First-principles data

LaHo<sub>2</sub>TaO<sub>7</sub> (space group Cmcm) / DFT-r2SCAN / magnitude of e²qQ/h at the Ta site 2339 MHz / highest Ta NQR frequency 499 MHz
monoclinic SrBiO<sub>3</sub>, wavelength: 580, thickness: 500, diameter: 5, bias: 0, gap: G0W0, bands: semilocal / G0W0 from r2SCAN, with r2SCAN's spin-orbit correction / calculated band gap energy E<sub>g</sub> of the photodiode material 1.21 eV